DFT results

formula, space group, method, result
AgAu2SiTe4, "I-42m, tetragonal", r2SCAN+rVV10, cell volume 470.1 Å³; number of formula units Z 2; volume per atom 29.38 Å³
MgPtZr2, "P4mm, tetragonal", PET-OMAD-S (machine-learned potential), cell volume 77.81 Å³; number of formula units Z 1
Te4V5, "C2/m, monoclinic", r2SCAN meta-GGA, cell volume (18 atoms) 403.9 Å³
CoMoRu2, "P4/mmm, tetragonal", r2SCAN meta-GGA, cell volume (4 atoms) 52.51 Å³
AlLi5O4, "P2/m, monoclinic", r2SCAN meta-GGA, cell volume (10 atoms) 77.68 Å³; volume per atom 7.768 Å³
CoNNa2, "P4/mmm, tetragonal", r2SCAN meta-GGA, cell volume 82.80 Å³; number of formula units Z 1; volume per atom 20.70 Å³
Ga2AlP2As, I-4m2, DFT (PBEsol), cell volume (12 atoms) 252.4 Å³
C3Hf2V2, "C2/m, monoclinic", r2SCAN meta-GGA, cell volume (Z = 2) 169.0 Å³
GaO3Sc, "R3c, rhombohedral", DFT (PBE), "cell volume (hexagonal axes, 30 atoms) 328.8 Å³"
Co2FeNNi, "P4/mmm, tetragonal", rVV10, cell volume (5 atoms) 53.25 Å³
O4VY, "I41/amd, tetragonal", PBE+U, cell volume 330.0 Å³; number of atoms in the cell 24
In2Nb, "P4/mmm, tetragonal", r2SCAN meta-GGA, cell volume 64.84 Å³; number of atoms in the cell 3
GaInS2, "R3m, rhombohedral", HSE06 hybrid DFT, cell volume (hexagonal axes) 323.6 Å³; number of atoms in the cell 12
MoPtTi2, "P4/mmm, tetragonal", DFT (PBEsol), cell volume (4 atoms) 60.94 Å³
cubic CuLaO3, -, r2SCAN+U, cell volume 56.85 Å³; number of atoms in the cell 5; volume per atom 11.37 Å³
AsGa3PSb, "Imm2, orthorhombic", DFT-LDA, cell volume 276.1 Å³; number of formula units Z 2
O3TiTl2, "P21/m, monoclinic", r2SCAN meta-GGA, cell volume 240.5 Å³; number of atoms in the cell 12
Au2K2MgSe4Zn, "C222, orthorhombic", MS1, cell volume 548.9 Å³; number of formula units Z 2
AgSe4Sn3, "I4/mmm, tetragonal", r2SCAN+rVV10, cell volume (Z = 2) 395.5 Å³
alpha-ThSi2-type LaGe2, I41/amd, DFT (PBEsol), cell volume 279.2 Å³; number of atoms in the cell 12
FeNi, "Pm-3m, cubic", PET-OMat-S (machine-learned potential), cell volume (Z = 1) 22.90 Å³
CaF6MgMn, "P-31c, trigonal", r2SCAN+U, cell volume (Z = 2) 229.5 Å³; volume per atom 12.75 Å³
HfV2C2, Immm, MS-B86bl, cell volume (Z = 2) 120.6 Å³; volume per atom 12.06 Å³
Au10Ba5Cs2Sn2, "R-3m, rhombohedral", DFT (PBE), cell volume (hexagonal axes) 1997 Å³; number of atoms in the cell 57